{"formula": "RbTlCu2I4", "sg": "I222", "xc": "r2SCAN+rVV10 shifted to the HSE06 gap", "refractive index at 589 nm (along a)": 2.24, "refractive index at 589 nm (along b)": 2.19, "refractive index at 589 nm (along c)": 2.19}
{"formula": "hexagonal B2Co3La", "sg": "No. 191", "xc": "r2SCAN meta-GGA", "formation energy [eV/atom]": -0.27}
{"formula": "rhombohedral Cs2O12PuU3", "sg": "No. 166", "xc": "r2SCAN meta-GGA", "electron density of states mass [m_e]": 11, "effective density of conduction states at 300 K [per cm³]": 8.5e+20, "distance to the next conduction band of its spin [eV]": 0.02, "distance to the conduction bottom of the other spin [eV]": 0.02, "hole density of states mass [m_e]": 14, "effective density of valence states at 300 K [per cm³]": 1.4e+21}
{"formula": "monoclinic strontium gallate", "sg": "No. 4", "xc": "r2SCAN+D3(BJ)", "lowest optical phonon at the zone centre (negative if imaginary) [cm⁻¹]": 68.20, "mean electronic relative permittivity": 3.181, "long-wavelength refractive index (mean over directions)": 1.783}
{"formula": "orthorhombic Ag3At2Cl", "sg": "No. 44", "xc": "r2SCAN+rVV10", "mean Bader charge (Ag) [e]": 0.38, "mean Bader charge (At) [e]": -0.26, "mean Bader charge (Cl) [e]": -0.62}
{"formula": "monoclinic FeRhSb6", "sg": "No. 12", "case": "121Sb Mössbauer spectrum", "xc": "r2SCAN meta-GGA", "mean isomer shift against InSb [mm/s]": -0.61}
{"formula": "molybdenum-tungsten metallic glass (57 at.% Mo and 43 at.% W)", "xc": "r2SCAN meta-GGA", "remark": "a learned potential made the glass; some cells are partly ordered", "harmonic heat capacity (500 K) [J/(g K)]": 0.183, "harmonic heat capacity (600 K) [J/(g K)]": 0.184}
{"formula": "orthorhombic Au3Sr2Zn5", "sg": "No. 72", "xc": "r2SCAN meta-GGA", "reflectance (450 nm) [%]": 71, "reflectance (550 nm) [%]": 71, "reflectance (633 nm) [%]": 72, "reflectance (650 nm) [%]": 73}
{"formula": "cubic Cu3Gd3Sb4", "sg": "No. 220", "xc": "r2SCAN shifted to the HSE06 gap", "direct absorption at 589 nm [per μm]": 57, "efficiency of an ideal solar cell 0.5 μm thick by direct absorption [%]": 10.5}
{"formula": "ScNi2AsO6", "sg": "R3", "xc": "HSE06 hybrid DFT", "computed widest gap near the Fermi level [eV]": 4.572, "computed gap between filled and empty levels [eV]": 4.572, "largest spin moment on one atom [μB]": 1.720}
{"formula": "Cu2ZnSnTe2Se2", "sg": "C2", "case": "(021) surface", "xc": "r2SCAN+rVV10", "surface energy [J/m2]": 0.51}
{"formula": "cubic As5Se8", "sg": "No. 216", "xc": "r2SCAN meta-GGA", "magnetic moment [μB/atom]": 0.00}
{"formula": "rhombohedral CoNb4NiW2", "sg": "No. 166", "case": "-1% biaxial strain in the (0001) plane", "xc": "r2SCAN meta-GGA", "lattice constant a [Å]": 4.428, "lattice constant c [Å]": 22.16, "density [g/cm³]": 11.34, "mean distance to the nearest neighbour [Å]": 2.712, "shortest distance from Ni to its first shell of neighbours [Å]": 2.724, "longest distance from Ni to its first shell of neighbours [Å]": 2.785}
{"formula": "orthorhombic CdLi2O4Si", "sg": "No. 31", "case": "(010)-oriented surface, top layer Li2O2, then O", "xc": "r2SCAN meta-GGA", "surface energy [J/m2]": 0.56}
{"formula": "orthorhombic BiCuSe2", "sg": "No. 62", "xc": "r2SCAN+rVV10", "formation energy [eV/atom]": -0.31, "experimental value": "BiCuSe2 (phase not stated): formation enthalpy = -105.9 kJ/mol, or -0.2744 eV/atom (298 K, EMF)"}
{"formula": "monoclinic Cl5RhSr5", "sg": "No. 12", "xc": "r2SCAN+rVV10", "computed band gap [eV]": 0.15}
{"formula": "cubic Ge(100)/tetragonal ZnSiAs2(100) heterojunction, lattice match 3", "xc": "r2SCAN+rVV10 with dielectric-dependent hybrid r2SCAN band edges", "remark": "this method missed its lab check", "valence offset (film less substrate) [eV]": 0.93, "conduction offset (film less substrate) [eV]": -0.23}
{"formula": "tetragonal calcium thioaluminate", "sg": "No. 97", "xc": "PET-MAD-S 1.6 (machine-learned potential)", "bulk modulus [GPa]": 43}
{"formula": "tetragonal PtY4", "sg": "No. 87", "xc": "r2SCAN meta-GGA", "log moment slope with log volume": -0.07, "hydrostatic bulk modulus [GPa]": 52.3}
{"formula": "orthorhombic sodium metagallate", "sg": "No. 33", "case": "carbon incorporated on the oxygen sublattice, site 4a at 0.04 0.59 0.36", "xc": "r2SCAN with HSE06 band edges", "remark": "further charges may be stable", "transition level below conduction band (+4/+3) [eV]": 3.62, "transition level below conduction band (+3/+2) [eV]": 3.43, "transition level above valence band (+2/0) [eV]": 2.06, "transition level below conduction band (+2/0) [eV]": 2.60, "transition level above valence band (0/-1) [eV]": 3.84, "transition level below conduction band (0/-1) [eV]": 0.82}
{"formula": "hexagonal In3NiPt2Sc3", "sg": "No. 189", "xc": "r2SCAN meta-GGA", "electron phonon coupling lambda": 0.55, "three lowest branches share of lambda [%]": 27, "superconducting temperature [K]": 1.4, "superconducting temperature anisotropic [K]": 1.7, "superconducting temperature by McMillan's formula [K]": 1.7, "superconducting temperature by Allen and Dynes formula [K]": 1.7}
{"formula": "orthorhombic IGZO", "sg": "No. 63", "case": "at 600 K", "xc": "r2SCAN meta-GGA", "lattice thermal conductivity (a) [W/(m K)]": 7.6, "lattice thermal conductivity (b) [W/(m K)]": 7.4, "lattice thermal conductivity (c) [W/(m K)]": 11}
{"formula": "orthorhombic BCl3Rb", "sg": "No. 58", "xc": "r2SCAN+rVV10", "field gradient Vzz (Rb) [×10²¹ V/m²]": 1.47, "field gradient's asymmetry (Rb)": 0.55, "quadrupole coupling size (Rb) [MHz]": 4.75, "highest NQR line (Rb) [MHz]": 2.49, "field gradient Vzz (B) [×10²¹ V/m²]": -2.50, "field gradient's asymmetry (B)": 0.00}
{"formula": "KAsTeO6", "sg": "P312", "xc": "r2SCAN meta-GGA", "electron effective mass [m_e]": 0.56}